Computed values

r²SCAN predicts that Ti4MoIr3 [I4/mmm] has a superconducting gap of 0.11 meV, a London penetration depth of 61 nm, a coherence length of 530 nm, a Sommerfeld coefficient with phonon enhancement of 15 mJ/(K² mol of formula units), a states of both spins at Fermi level of 0.55 per eV per atom and a plasma energy of 3.9 eV.

r²SCAN predicts that Y2Ni3PdGe4 [P-4m2] has a superconducting gap of 0.074 meV, a London penetration depth of 49 nm, a coherence length of 1000 nm, a Sommerfeld coefficient with phonon enhancement of 18 mJ/(K² mol of formula units), a states of both spins at Fermi level of 0.53 per eV per atom and a plasma energy of 4.8 eV.

PBEsol+SOC gives ThNi2B2C [I4/mmm] a superconducting gap of 0.62 meV, a gap spread of 110 %, a London penetration depth of 49 nm, a coherence length of 93 nm, a Sommerfeld coefficient with phonon enhancement of 13 mJ/(K² mol of formula units) and a states of both spins at Fermi level of 0.55 per eV per atom.

PBEsol+SOC gives SrIrGa6 [P4/mmm] a superconducting gap of 0.14 meV, a London penetration depth of 49 nm, a coherence length of 720 nm, a Sommerfeld coefficient with phonon enhancement of 9.6 mJ/(K² mol of formula units), a states of both spins at Fermi level of 0.34 per eV per atom and a plasma energy of 5.0 eV.

r²SCAN gives Ti5GaAl4 [P4/mmm] a superconducting gap of 0.039 meV, a London penetration depth of 48 nm, a coherence length of 1700 nm, a Sommerfeld coefficient with phonon enhancement of 24 mJ/(K² mol of formula units), a states of both spins at Fermi level of 0.75 per eV per atom and a plasma energy of 4.9 eV.